1. Al4Se3S in P3m1: DFT (LDA) volume of the unit cell 185.6 Å³, number of formula units Z 1